Compound, Symmetry, Functional, Largest spin moment within a sphere [μB], Best other order less best altermagnet [meV per magnetic atom]
LiPb2US5, Cmc21, r2SCAN+rVV10, 1.19, -5.1